| Crystal | Functional | Remark | Result |
|---|---|---|---|
| HfS2 on WSe2 | r²SCAN+rVV10 with HSE06 band edges | - | CBO (HfS2 − WSe2) -1.325 eV |
| SnS2 on phosphorene | r²SCAN+rVV10 with HSE06 band edges | unreliable, as it has next to no gap | CBO (SnS2 − phosphorene) -0.934 eV |
| carbon monofluoride/PtTeS heterobilayer | r²SCAN+rVV10 with HSE06 band edges | - | CBO (CF − PtTeS) 1.29 eV |
| BiITe on antimonene | r²SCAN+rVV10 with HSE06 band edges | - | CBO (BiITe − antimonene) -1.20 eV |